DFT results

We ran r2SCAN with HSE06 band edges on a boron monovacancy in alpha-lanthanum metaborate (Wyck. 4e, frac. coords [0, 0.78, 0.25]) (remark: further charges may be stable) and found that its zero-phonon line (ZPL) for electron capture at q = -2 is 4.30 eV, its Franck–Condon relaxation energy on electron trapping by the -2 charge state is 1.31 eV, its mean phonon energy ħω for electron capture at q = -2 is 103 meV, its classical electron capture barrier for charge state -2 is 1.70 eV, its emission maximum assuming radiative electron capture by a center of charge -2 is 2.99 eV and its PL FWHM (300 K, electron capture, initial charge -2) is 0.88 eV. We ran r2SCAN with HSE06 band edges on a chlorine-on-oxygen substitution in wollastonite (monocalcium silicate) (P-1) (atomic position 2i: 0.24, 0.63, 0.52) and found that its ZPL (h⁺ capture at q = -1) is 4.79 eV, its d_FC (hole capture, initial charge state -1) is 1.75 eV, its emission maximum assuming radiative hole capture by a center of charge -1 is 3.04 eV and its free-to-bound emission linewidth at 300 K (hole capture in charge state -1) is 0.84 eV. When interstitial sulfur in trigonal CaCu₂S₂ (P-3m1) is calculated with r2SCAN with HSE06 band edges (remark: further charges may be stable), the ZPL (h⁺ capture at q = -2) is 1.65 eV, the d_FC (hole capture, initial charge state -2) is 0.30 eV, the average phonon energy for hole capture in charge state -2 is 24 meV, the Huang–Rhys factor (lower bound) for hole capture in the -2 charge state is 12.5, the ΔE_b (classical, nonradiative hole capture, q = -2) is 1.52 eV and the emission maximum assuming radiative hole capture by a center of charge -2 is 1.35 eV. When an arsenic-on-nitrogen substitution in hexagonal boron nitride is calculated with DD-RSH-CAM (remark: further charges may be stable), the zero-phonon line (ZPL) for electron capture at q = +1 is 5.52 eV, the Franck–Condon relaxation energy on electron trapping by the +1 charge state is 0.58 eV, the mean phonon energy ħω for electron capture at q = +1 is 111 meV, the emission maximum assuming radiative electron capture by a center of charge +1 is 4.94 eV and the PL FWHM (300 K, electron capture, initial charge +1) is 0.61 eV. We ran r2SCAN+rVV10 with HSE06 band edges on a lithium-on-zinc substitution in triclinic ZnIn₂TeSe₃ (P1) (remark: further charges may be stable) and found that its zero-phonon line (ZPL) for electron capture at q = 0 is 1.46 eV. When a silver monovacancy in monoclinic Rb₂AgAs₃Se₆ (P2₁/c) is calculated with r2SCAN+rVV10 with HSE06 band edges (remark: further charges may be stable), the zero-phonon line (ZPL) for electron capture at q = 0 is 1.56 eV, the Franck–Condon relaxation energy on electron trapping by the 0 charge state is 0.51 eV, the mean phonon energy ħω for electron capture at q = 0 is 15 meV, the lower-bound estimate of the Huang–Rhys parameter S for electron trapping in charge state 0 is 34.0, the classical electron capture barrier for charge state 0 is 0.54 eV and the emission maximum assuming radiative electron capture by a center of charge 0 is 1.05 eV. We ran DFT-HSE06 on Si on O's site in Dy2O3 (Ia-3) and found that its ZPL (h⁺ capture at q = +3) is 3.30 eV, its d_FC (hole capture, initial charge state +3) is 0.94 eV, its average phonon energy for hole capture in charge state +3 is 51 meV, its Huang–Rhys factor (lower bound) for hole capture in the +3 charge state is 18.3, its ΔE_b (classical, nonradiative hole capture, q = +3) is 1.49 eV and its emission maximum assuming radiative hole capture by a center of charge +3 is 2.36 eV. When Ni on Bi's site in Bi12SiO20 (I23) is calculated with r2SCAN with HSE06 band edges, the zero-phonon line (ZPL) for electron capture at q = 0 is 2.42 eV, the Franck–Condon relaxation energy on electron trapping by the 0 charge state is 1.11 eV, the mean phonon energy ħω for electron capture at q = 0 is 57 meV, the classical electron capture barrier for charge state 0 is 0.39 eV, the emission maximum assuming radiative electron capture by a center of charge 0 is 1.31 eV and the PL FWHM (300 K, electron capture, initial charge 0) is 0.66 eV. When N vacancy in C17H17NO4Zn (C2) is calculated with r2SCAN+rVV10 with HSE06 band edges, the ZPL (h⁺ capture at q = -1) is 3.63 eV, the d_FC (hole capture, initial charge state -1) is 1.55 eV, the average phonon energy for hole capture in charge state -1 is 53 meV, the ΔE_b (classical, nonradiative hole capture, q = -1) is 0.70 eV, the emission maximum assuming radiative hole capture by a center of charge -1 is 2.08 eV and the free-to-bound emission linewidth at 300 K (hole capture in charge state -1) is 0.77 eV. When a nitrogen-on-oxygen substitution in boric oxide-II (Wyckoff 8b, (x, y, z) = (0.21, 0.13, 0.35)) is calculated with r2SCAN with HSE06 band edges (remark: further charges may be stable), the zero-phonon line (ZPL) for electron capture at q = 0 is 7.44 eV, the Franck–Condon relaxation energy on electron trapping by the 0 charge state is 1.34 eV, the mean phonon energy ħω for electron capture at q = 0 is 138 meV, the lower-bound estimate of the Huang–Rhys parameter S for electron trapping in charge state 0 is 9.7, the classical electron capture barrier for charge state 0 is 6.92 eV and the emission maximum assuming radiative electron capture by a center of charge 0 is 6.10 eV. When a nitrogen monovacancy in orthorhombic Ca₄(CN₂)N₂ (Pnma) (4c (0.5, 0.25, 0.62)) is calculated with r2SCAN with HSE06 band edges (remark: further charges may be stable), the zero-phonon line (ZPL) for electron capture at q = +2 is 1.62 eV, the Franck–Condon relaxation energy on electron trapping by the +2 charge state is 0.47 eV, the mean phonon energy ħω for electron capture at q = +2 is 54 meV, the lower-bound estimate of the Huang–Rhys parameter S for electron trapping in charge state +2 is 8.6 and the emission maximum assuming radiative electron capture by a center of charge +2 is 1.15 eV. We ran r2SCAN+rVV10 with HSE06 band edges on Se on B's site in Tl3BSe3 (P21/m) and found that its zero-phonon line (ZPL) for electron capture at q = +1 is 0.65 eV, its Franck–Condon relaxation energy on electron trapping by the +1 charge state is 0.38 eV, its mean phonon energy ħω for electron capture at q = +1 is 16 meV, its lower-bound estimate of the Huang–Rhys parameter S for electron trapping in charge state +1 is 24.4 and its classical electron capture barrier for charge state +1 is 0.05 eV. When a niobium-on-titanium substitution in orthorhombic titanium(IV) fluoride (Pnma) (4c (0.07, 0.25, 0.14)) is calculated with r2SCAN+rVV10 with HSE06 band edges (remark: further charges may be stable), the ZPL (h⁺ capture at q = 0) is 5.22 eV, the d_FC (hole capture, initial charge state 0) is 0.96 eV, the average phonon energy for hole capture in charge state 0 is 79 meV, the Huang–Rhys factor (lower bound) for hole capture in the 0 charge state is 12.1 and the emission maximum assuming radiative hole capture by a center of charge 0 is 4.26 eV. When a fluorine-on-oxygen substitution in monoclinic Sr₂Hf₃O₈ (C2/m) (Wyckoff position 8j (0.1, 0.22, 0.89)) is calculated with r2SCAN with HSE06 band edges (remark: further charges may be stable), the ZPL (h⁺ capture at q = 0) is 5.13 eV, the d_FC (hole capture, initial charge state 0) is 1.26 eV, the average phonon energy for hole capture in charge state 0 is 58 meV, the Huang–Rhys factor (lower bound) for hole capture in the 0 charge state is 21.6, the ΔE_b (classical, nonradiative hole capture, q = 0) is 2.97 eV and the emission maximum assuming radiative hole capture by a center of charge 0 is 3.87 eV. We ran r2SCAN with HSE06 band edges on a phosphorus-on-sulfur substitution in tetragonal strontium disulfide (I4/mcm) (remark: further charges may be stable) and found that its zero-phonon line (ZPL) for electron capture at q = 0 is 1.59 eV, its Franck–Condon relaxation energy on electron trapping by the 0 charge state is 0.52 eV, its mean phonon energy ħω for electron capture at q = 0 is 38 meV, its lower-bound estimate of the Huang–Rhys parameter S for electron trapping in charge state 0 is 13.8, its classical electron capture barrier for charge state 0 is 0.55 eV and its emission maximum assuming radiative electron capture by a center of charge 0 is 1.07 eV. When a zirconium-on-indium substitution in CrVO4-type indium orthophosphate is calculated with r2SCAN with HSE06 band edges (remark: further charges may be stable), the ZPL (h⁺ capture at q = 0) is 3.58 eV, the d_FC (hole capture, initial charge state 0) is 0.96 eV, the average phonon energy for hole capture in charge state 0 is 92 meV, the Huang–Rhys factor (lower bound) for hole capture in the 0 charge state is 10.5, the ΔE_b (classical, nonradiative hole capture, q = 0) is 1.79 eV and the emission maximum assuming radiative hole capture by a center of charge 0 is 2.62 eV. When an oxygen monovacancy in 1:2 ordered perovskite barium magnesium tantalum oxide (atomic position 6i: 0.17, 0.83, 0.68) is calculated with r2SCAN with HSE06 band edges (remark: further charges may be stable), the ZPL (h⁺ capture at q = +1) is 3.41 eV, the d_FC (hole capture, initial charge state +1) is 1.15 eV, the average phonon energy for hole capture in charge state +1 is 57 meV, the Huang–Rhys factor (lower bound) for hole capture in the +1 charge state is 20.3, the ΔE_b (classical, nonradiative hole capture, q = +1) is 1.10 eV and the emission maximum assuming radiative hole capture by a center of charge +1 is 2.26 eV. When V on Ga's site in BaNdGaO4 (P212121) is calculated with r2SCAN with HSE06 band edges, the ZPL (h⁺ capture at q = +1) is 2.76 eV, the d_FC (hole capture, initial charge state +1) is 1.04 eV, the average phonon energy for hole capture in charge state +1 is 72 meV, the Huang–Rhys factor (lower bound) for hole capture in the +1 charge state is 14.4 and the emission maximum assuming radiative hole capture by a center of charge +1 is 1.72 eV. When a fluorine-on-oxygen substitution in alpha-platinic oxide (P6₃mc) (Wyckoff position 2a (0, 0, 0.11)) is calculated with r2SCAN+rVV10 with HSE06 band edges, the zero-phonon line (ZPL) for electron capture at q = +1 is 1.55 eV, the Franck–Condon relaxation energy on electron trapping by the +1 charge state is 0.36 eV, the mean phonon energy ħω for electron capture at q = +1 is 41 meV, the lower-bound estimate of the Huang–Rhys parameter S for electron trapping in charge state +1 is 8.9, the classical electron capture barrier for charge state +1 is 0.97 eV and the emission maximum assuming radiative electron capture by a center of charge +1 is 1.19 eV. When Sn on Sb's site in α-AgSbS2 (C2/c) is calculated with r2SCAN with HSE06 band edges, the zero-phonon line (ZPL) for electron capture at q = 0 is 1.41 eV, the Franck–Condon relaxation energy on electron trapping by the 0 charge state is 0.27 eV, the mean phonon energy ħω for electron capture at q = 0 is 26 meV, the lower-bound estimate of the Huang–Rhys parameter S for electron trapping in charge state 0 is 10.0, the classical electron capture barrier for charge state 0 is 1.22 eV and the emission maximum assuming radiative electron capture by a center of charge 0 is 1.14 eV. When Pr on Mg's site in Mg(NH3)2Cl2 (C2/m) is calculated with r2SCAN+rVV10 with HSE06 band edges (remark: The perfect crystal gains by a distortion that a defect or a carrier set off in another calculation, so it is probably unstable at 0 K, and these numbers are for the undistorted form), the ZPL (h⁺ capture at q = 0) is 5.08 eV, the d_FC (hole capture, initial charge state 0) is 0.78 eV, the average phonon energy for hole capture in charge state 0 is 63 meV and the emission maximum assuming radiative hole capture by a center of charge 0 is 4.29 eV. We ran r2SCAN with HSE06 band edges on a mercury monovacancy in orthorhombic HgPbP₁₄ (Pnma) (remark: further charges may be stable) and found that its zero-phonon line (ZPL) for electron capture at q = 0 is 1.07 eV, its Franck–Condon relaxation energy on electron trapping by the 0 charge state is 0.55 eV, its mean phonon energy ħω for electron capture at q = 0 is 17 meV, its lower-bound estimate of the Huang–Rhys parameter S for electron trapping in charge state 0 is 31.9, its classical electron capture barrier for charge state 0 is 0.13 eV and its emission maximum assuming radiative electron capture by a center of charge 0 is 0.53 eV. We ran r2SCAN+rVV10 with HSE06 band edges on a cobalt-on-copper substitution in monoclinic Cu₂HgSiTe₃S (Cm) (remark: further charges may be stable) and found that its zero-phonon line (ZPL) for electron capture at q = +1 is 0.42 eV, its Franck–Condon relaxation energy on electron trapping by the +1 charge state is 0.17 eV, its mean phonon energy ħω for electron capture at q = +1 is 21 meV, its lower-bound estimate of the Huang–Rhys parameter S for electron trapping in charge state +1 is 8.1, its classical electron capture barrier for charge state +1 is 0.09 eV and its emission maximum assuming radiative electron capture by a center of charge +1 is 0.24 eV. We ran DFT-HSE06 on a platinum-on-gallium substitution in beta-gallia (atomic position 4i: 0.34, 0, 0.19) (remark: further charges may be stable) and found that its ZPL (h⁺ capture at q = 0) is 3.48 eV, its d_FC (hole capture, initial charge state 0) is 1.53 eV, its average phonon energy for hole capture in charge state 0 is 58 meV, its Huang–Rhys factor (lower bound) for hole capture in the 0 charge state is 26.5, its ΔE_b (classical, nonradiative hole capture, q = 0) is 0.62 eV and its emission maximum assuming radiative hole capture by a center of charge 0 is 1.95 eV. We ran r2SCAN with HSE06 band edges on N on O's site in Al2Ge2O7 (C2/c) (site 8f at 0.1 0.08 0.1) and found that its zero-phonon line (ZPL) for electron capture at q = 0 is 2.82 eV, its Franck–Condon relaxation energy on electron trapping by the 0 charge state is 1.44 eV, its mean phonon energy ħω for electron capture at q = 0 is 67 meV, its lower-bound estimate of the Huang–Rhys parameter S for electron trapping in charge state 0 is 21.6, its classical electron capture barrier for charge state 0 is 0.33 eV and its emission maximum assuming radiative electron capture by a center of charge 0 is 1.38 eV. When Nb vacancy in LiNb6Cl19 (Pmma) (site 4j at 0.19 0.5 0.28) is calculated with r2SCAN+rVV10 with HSE06 band edges (remark: further charges may be stable), the ZPL (h⁺ capture at q = -1) is 1.09 eV, the d_FC (hole capture, initial charge state -1) is 0.13 eV, the average phonon energy for hole capture in charge state -1 is 33 meV, the Huang–Rhys factor (lower bound) for hole capture in the -1 charge state is 4.1, the ΔE_b (classical, nonradiative hole capture, q = -1) is 1.70 eV and the emission maximum assuming radiative hole capture by a center of charge -1 is 0.96 eV. When antisite zinc on the arsenic sublattice in trigonal CaZn₂As₂ (P-3m1) is calculated with r2SCAN with HSE06 band edges, the zero-phonon line (ZPL) for electron capture at q = 0 is 0.72 eV, the Franck–Condon relaxation energy on electron trapping by the 0 charge state is 0.23 eV, the mean phonon energy ħω for electron capture at q = 0 is 21 meV, the lower-bound estimate of the Huang–Rhys parameter S for electron trapping in charge state 0 is 11.0, the classical electron capture barrier for charge state 0 is 0.27 eV and the emission maximum assuming radiative electron capture by a center of charge 0 is 0.50 eV. We ran r2SCAN with HSE06 band edges on an oxygen monovacancy in orthorhombic Ca₂PdO₄ (Pbam) (4g site at (0.21, 0.05, 0)) (remark: further charges may be stable) and found that its ZPL (h⁺ capture at q = -1) is 1.65 eV, its d_FC (hole capture, initial charge state -1) is 0.55 eV, its ΔE_b (classical, nonradiative hole capture, q = -1) is 0.55 eV and its emission maximum assuming radiative hole capture by a center of charge -1 is 1.10 eV. When a lanthanum-on-lithium substitution in trigonal lithium metaniobate is calculated with DD-RSH-CAM (remark: further charges may be stable), the zero-phonon line (ZPL) for electron capture at q = +3 is 4.54 eV, the Franck–Condon relaxation energy on electron trapping by the +3 charge state is 1.76 eV, the mean phonon energy ħω for electron capture at q = +3 is 57 meV, the lower-bound estimate of the Huang–Rhys parameter S for electron trapping in charge state +3 is 31.0, the classical electron capture barrier for charge state +3 is 1.09 eV and the emission maximum assuming radiative electron capture by a center of charge +3 is 2.78 eV. When antisite copper on the zinc sublattice in triclinic CuZn₃InS₅ (P1) (Wyckoff position 1a (0.99, 0.4, 0.79)) is calculated with r2SCAN with HSE06 band edges (remark: further charges may be stable), the zero-phonon line (ZPL) for electron capture at q = 0 is 1.59 eV, the Franck–Condon relaxation energy on electron trapping by the 0 charge state is 0.16 eV, the mean phonon energy ħω for electron capture at q = 0 is 28 meV, the lower-bound estimate of the Huang–Rhys parameter S for electron trapping in charge state 0 is 5.7, the classical electron capture barrier for charge state 0 is 3.16 eV and the emission maximum assuming radiative electron capture by a center of charge 0 is 1.43 eV. When O on F's site in Ba3HfF10 (Cmcm) (site 8g at 0.16 0.6 0.25) is calculated with r2SCAN with HSE06 band edges, the zero-phonon line (ZPL) for electron capture at q = 0 is 4.90 eV, the Franck–Condon relaxation energy on electron trapping by the 0 charge state is 2.13 eV, the mean phonon energy ħω for electron capture at q = 0 is 39 meV, the lower-bound estimate of the Huang–Rhys parameter S for electron trapping in charge state 0 is 54.9 and the emission maximum assuming radiative electron capture by a center of charge 0 is 2.77 eV. We ran r2SCAN with HSE06 band edges on Ta on Pt's site in Ta2Pt3Se8 (Pbam) (site 2a at 0 0 0) and found that its zero-phonon line (ZPL) for electron capture at q = +2 is 0.61 eV, its Franck–Condon relaxation energy on electron trapping by the +2 charge state is 0.07 eV, its emission maximum assuming radiative electron capture by a center of charge +2 is 0.54 eV and its PL FWHM (300 K, electron capture, initial charge +2) is 0.14 eV.